First-principles data

According to r2SCAN meta-GGA, tetragonal ZrOS in #129 has a G of 93 GPa and a Young's modulus of 238 GPa.
At the r2SCAN meta-GGA level, Mn3NiIr12 in P4/mmm shows a G of 169 GPa, a Young's modulus of 425 GPa, a negative ratio of transverse to axial strain of 0.26, a mass per unit volume of 19 g/cm³, an inverse volume compressibility of 292 GPa and a universal anisotropy index (5G_V/G_R + K_V/K_R − 6) of 0.38.
At the r2SCAN meta-GGA level, the barium rhodium germanide Ba2Rh5Ge4 in #69 shows a G of 48.1 GPa, a Young's modulus of 125 GPa, a negative ratio of transverse to axial strain of 0.30, a mass per unit volume of 8.20 g/cm³, an inverse volume compressibility of 103 GPa and a universal anisotropy index (5G_V/G_R + K_V/K_R − 6) of 0.55.
At the r2SCAN meta-GGA level, the radium nitride RaN4 in #62 shows a G of 14 GPa and a Young's modulus of 37 GPa.
At the r2SCAN meta-GGA level, the strontium bismuth scandium oxide Sr2BiScO6 in #14 shows a G of 77.6 GPa, a Young's modulus of 197 GPa, a negative ratio of transverse to axial strain of 0.27, a mass per unit volume of 6.31 g/cm³, an inverse volume compressibility of 141 GPa and a universal anisotropy index (5G_V/G_R + K_V/K_R − 6) of 0.04.
According to r2SCAN meta-GGA, the scandium magnesium copper germanide Sc3Mg3CuGe2 in #189 has a G of 58.1 GPa, a Young's modulus of 140 GPa, a negative ratio of transverse to axial strain of 0.20, a mass per unit volume of 4.06 g/cm³, an inverse volume compressibility of 78.8 GPa and a universal anisotropy index (5G_V/G_R + K_V/K_R − 6) of 0.50.
According to r2SCAN meta-GGA, the Y-Zr-Au-Bi compound Y3Zr3AuBi2 in #189 has a G of 43 GPa and a Young's modulus of 109 GPa.
At the r2SCAN meta-GGA level, the Ca-Mg-Pt-Ga compound CaMgPt2Ga2 in #164 shows a G of 36.5 GPa, a Young's modulus of 95.9 GPa, a negative ratio of transverse to axial strain of 0.31, a mass per unit volume of 8.71 g/cm³, an inverse volume compressibility of 76.3 GPa and a universal anisotropy index (5G_V/G_R + K_V/K_R − 6) of 0.93.
According to r²SCAN+rVV10, BaCu3Sb2 in C2/m has a G of 20 GPa and a Young's modulus of 53 GPa.
According to r2SCAN meta-GGA, the lanthanum iridium silicide La3Ir2Si4 in #12 has a G of 43.8 GPa, a Young's modulus of 115 GPa, a negative ratio of transverse to axial strain of 0.31, a mass per unit volume of 7.67 g/cm³, an inverse volume compressibility of 99.1 GPa and a universal anisotropy index (5G_V/G_R + K_V/K_R − 6) of 0.44.
At the r²SCAN+U+rVV10 level, FeWCl5 in C2/c shows a G of 8.7 GPa, a Young's modulus of 22.8 GPa, a negative ratio of transverse to axial strain of 0.32, a mass per unit volume of 4.25 g/cm³, an inverse volume compressibility of 19.6 GPa and a universal anisotropy index (5G_V/G_R + K_V/K_R − 6) of 2.5.
According to r²SCAN+U, Ni6O7 in P-1 has a G of 93 GPa and a Young's modulus of 237 GPa.
At the r2SCAN meta-GGA level, the magnesium zinc selenide Mg3ZnSe4 in #215 shows a G of 20 GPa and a Young's modulus of 53 GPa.
According to r2SCAN meta-GGA, the Ca-Mg-Cu compound Ca2MgCu3 in #166 has a G of 24.8 GPa, a Young's modulus of 64.6 GPa, a negative ratio of transverse to axial strain of 0.30, a mass per unit volume of 4.22 g/cm³, an inverse volume compressibility of 54.1 GPa and a universal anisotropy index (5G_V/G_R + K_V/K_R − 6) of 0.17.
According to r2SCAN meta-GGA, the V-W-Rh compound VWRh6 in #187 has a G of 147 GPa, a Young's modulus of 379 GPa, a negative ratio of transverse to axial strain of 0.29, a mass per unit volume of 12.9 g/cm³, an inverse volume compressibility of 296 GPa and a universal anisotropy index (5G_V/G_R + K_V/K_R − 6) of 0.13.
At the r²SCAN+rVV10 level, BaBiCuTe3 in P21/m shows a G of 19.7 GPa, a Young's modulus of 49.9 GPa, a negative ratio of transverse to axial strain of 0.27, a mass per unit volume of 6.60 g/cm³, an inverse volume compressibility of 35.2 GPa and a universal anisotropy index (5G_V/G_R + K_V/K_R − 6) of 0.81.
According to r2SCAN meta-GGA, the tantalum vanadium boride TaVB3 in #63 has a G of 224 GPa and a Young's modulus of 536 GPa.
According to r2SCAN meta-GGA, the Ti-Fe-Cu compound Ti8FeCu3 in #123 has a G of 64 GPa and a Young's modulus of 166 GPa.